DFT results

compound & symmetry & case & functional & remark & result \\
\hline
orthorhombic CdZnO$_{2}$ & Pna2$_{1}$, No. 33 & p-type carriers & r²SCAN + SOC & The undoped crystal's own electrons and holes change the coefficient by 10 μV/K or more up to 10¹⁹ per cm³ at 600 K and up to 10²⁰ at 900 K, and the second set's often at heavier doping and lower temperature too. Those values, of which some even have their sign reversed, hang on the gap, and on giving electrons and holes the same relaxation time. r2SCAN usually makes a gap too narrow. HSE06 gives these bands a gap of 1.59 eV & Seebeck coefficient at 900 K (doping 1e+18 per cm³) -207 μV/K; Seebeck coefficient at 900 K (doping 1e+19 per cm³) 71 μV/K; Seebeck coefficient at 900 K (doping 1e+20 per cm³) 383 μV/K; Seebeck coefficient at 900 K (doping 1e+21 per cm³) 207 μV/K \\
La2O3 & P-3m1 & Fe migration by the interstitial mechanism, hexagonal, charge +1, unpaired electrons: 3 & HSE06 & - & migration barrier (within the (0 0 1) plane) 0.77 eV \\
trigonal Rb$_{3}$AgCr$_{2}$O$_{8}$ & P$\bar{3}$m1, No. 164 & - & r²SCAN shifted to the HSE06 gap & - & onset of direct absorption at 1 per μm 3.94 eV; calculated onset above band gap 0.04 eV; onset of direct absorption at 10 per μm 4.00 eV; direct absorption at 589 nm 0.00 per μm; efficiency of an ideal solar cell 0.5 μm thick by direct absorption 0.1 % \\
film of I4/mmm NbGa$_{3}$(112) on P6$_{3}$/mcm Ti$_{5}$Si$_{3}$(10$\bar{1}$0) & - & - & r²SCAN+rVV10 & - & work of separation 3.64 J/m²; shortest distance across 2.49 Å; contact potential 0.734 eV \\